DFT results

Na2Al(CO3)(PO4) (P21/m) was studied in r2SCAN meta-GGA, where its mean Bader atomic volume of sodium equals 8.6 Å³, its mean Bader atomic volume of aluminum equals 3.2 Å³, its mean Bader atomic volume of carbon equals 3.4 Å³, its mean Bader atomic volume of phosphorus equals 2.7 Å³ and its mean Bader atomic volume of oxygen equals 16.1 Å³. Within r²SCAN+rVV10, a (110) slab of Ag₂In₂SeS₃ (C2) (S-terminated, with In beneath, from the bulk band edges) is found to have a surface electron affinity of 5.30 eV. Ag₂CdGeTe₂Se₂ (C2) was studied in r²SCAN+rVV10 and r²SCAN, where its average high-frequency dielectric constant ε_∞ equals 10.40. Within r²SCAN+rVV10 with HSE06 band edges, cubic carbon(110) on top of hexagonal indium nitride (10-10) is found to have an E_v(C) - E_v(InN) of -0.23 eV and an E_c(C) - E_c(InN) of 4.39 eV. P2Te2S (R-3m) was studied in optB88-vdW, where its calculated bandgap energy equals 0.37 eV. BiI₂F (Immm) was studied in r²SCAN+rVV10, where its conduction-band effective mass equals 0.47 m_0. Within DD-RSH-CAM, an oxygen self-interstitial in xenotime erbium(III) phosphate (remark: 4f levels left out) is found to have a (+/0) donor level above the valence band of 2.34 eV, a (+/0) donor level below the conduction band of 7.78 eV, a (0/−) acceptor level above the valence band of 5.51 eV, a (0/−) acceptor level below the conduction band of 4.61 eV, a (−/2−) double acceptor level above the valence band of 5.81 eV and a (−/2−) double acceptor level below the conduction band of 4.31 eV. In₃GaAs₂Sb₂ (Pmm2) ((001) biaxial strain, ε = +1.5%) was studied in PET-OMat-S (machine-learned potential), where its elastic strain energy equals 2.591 meV atom⁻¹ and its average in-plane stress (tensile positive) equals 0.871 GPa.